Computed values

According to PBEsol, ordered InP₀.₈Sb₀.₂ (Cm) has a unit cell volume (20 atoms) of 540.2 Å³.